Au2SiS3 (Cmc21) was studied in PBEsol, where its lowest ω_opt(Γ) (< 0 if imaginary) equals 31.87 cm-1, its ⟨ε∞⟩ equals 6.810 and its long-wavelength refractive index n∞ averaged over polarisation directions equals 2.610.

rhombohedral SnPb3S3Se (#160) was studied in r2SCAN, where its lowest ω_opt(Γ) (< 0 if imaginary) equals -40.09 cm-1.

monoclinic Ba2SrAl2O6 (#12) was studied in r2SCAN, where its lowest ω_opt(Γ) (< 0 if imaginary) equals 37.56 cm-1.

orthorhombic InGa5NPAs4 (#25) was studied in MACE-MPA-0 (machine-learned potential), where its lowest ω_opt(Γ) (< 0 if imaginary) equals 51.65 cm-1.

Within HSE03, Nb2Fe3Co (R-3m) (remark: doubtful) is found to have a lowest ω_opt(Γ) (< 0 if imaginary) of 155.5 cm-1.

Within PET-OMat-S (machine-learned potential), tetragonal NiPdZn2As2 (#115) (uniaxial [100] strain of +1.5%, laterally clamped) is found to have a lowest ω_opt(Γ) (< 0 if imaginary) of 58.50 cm-1.

tetragonal MnCoSe2 (#115) was studied in rVV10 (remark: doubtful), where its lowest ω_opt(Γ) (< 0 if imaginary) equals 106.4 cm-1.

Within PET-MAD-S 1.6 (machine-learned potential), Ti8PbGe3 (Imm2) (at 7.5 GPa) is found to have a lowest ω_opt(Γ) (< 0 if imaginary) of 87.77 cm-1.

Within MACE-MPA-0 (machine-learned potential), monoclinic Rb4NbO4 (#12) is found to have a lowest ω_opt(Γ) (< 0 if imaginary) of -180.1 cm-1.

Mg3Y6Al2In (Immm) (+4.5% shear strain between [010] and [001]) was studied in PBEsol, where its lowest ω_opt(Γ) (< 0 if imaginary) equals 49.14 cm-1.

rhombohedral Sr2AuO2Br (#166) was studied in r²SCAN+D3(BJ)-ATM, where its lowest ω_opt(Γ) (< 0 if imaginary) equals 54.09 cm-1, its ⟨ε∞⟩ equals 3.688, its long-wavelength refractive index n∞ averaged over polarisation directions equals 1.921 and its signed birefringence (nε − nω) equals -0.001.

tetragonal TiAu4 (#87) was studied in PBEsol, where its lowest ω_opt(Γ) (< 0 if imaginary) equals 72.38 cm-1.